{"compound": "strontium bismuth tantalum oxide (Sr2BiTaO6)", "space_group": "Fm-3m", "method": "HSE06", "crystal density [g/cc]": 7.160, "average nearest-neighbor distance ⟨d_NN⟩ [Å]": 2.209, "cell parameter a [Å]": 8.496, "average Bi-site bond length (6 nearest neighbors) [Å]": 2.277}
{"compound": "zirconium germanide (Zr5Ge3)", "space_group": "I4/mcm", "measured": "Zr5Ge3 (Mn5Si3 type, P63/mcm): density 7.29 g/cm³ (x-ray density)", "method": "r2SCAN", "crystal density [g/cc]": 7.07, "formation energy with respect to competing phases [meV per atom]": 62, "cohesive energy E_c [eV atom⁻¹]": 5.82, "N(E_F) [per eV per atom]": 0.89}
{"compound": "Zn2Mg4Te3S3", "space_group": "P1", "method": "r2SCAN", "crystal density [g/cc]": 3.721, "average nearest-neighbor distance ⟨d_NN⟩ [Å]": 2.475, "cell parameter a [Å]": 7.196, "unit cell dimension b [Å]": 7.290, "length of lattice vector c [Å]": 7.329, "average Zn-site bond length (4 nearest neighbors) [Å]": 2.485}
{"compound": "silver zinc telluride (AgZnTe2)", "space_group": "I-42d", "method": "r2SCAN", "crystal density [g/cc]": 5.98, "formation energy with respect to competing phases [meV per atom]": 97, "cohesive energy E_c [eV atom⁻¹]": 2.45, "N(E_F) [per eV per atom]": 0.72}
{"compound": "BaBi2O4", "space_group": "C2/m", "method": "r2SCAN", "crystal density [g/cc]": 6.82, "formation energy with respect to competing phases [meV per atom]": -28, "cohesive energy E_c [eV atom⁻¹]": 4.37}
{"compound": "barium strontium zirconium oxide (Ba2SrZr3O9)", "space_group": "P6_3/mmc", "method": "HSE06", "crystal density [g/cc]": 5.701, "average nearest-neighbor distance ⟨d_NN⟩ [Å]": 2.216, "cell parameter a [Å]": 5.969, "length of lattice vector c [Å]": 14.72, "average distance between Ba and its 9 nearest neighbours [Å]": 2.927, "average distance between Sr and its 9 nearest neighbours [Å]": 2.965}
{"compound": "ordered Ba0.5Ca0.5Te", "space_group": "R3m", "method": "r2SCAN", "crystal density [g/cc]": 4.724, "average nearest-neighbor distance ⟨d_NN⟩ [Å]": 3.296, "cell parameter a [Å]": 4.657, "length of lattice vector c [Å]": 24.30, "average Ca-site bond length (6 nearest neighbors) [Å]": 3.241}
{"compound": "Al3Na4Ge3HO12", "space_group": "P-43n", "method": "r2SCAN", "crystal density [g/cc]": 2.76, "formation energy with respect to competing phases [meV per atom]": 43, "cohesive energy E_c [eV atom⁻¹]": 5.00}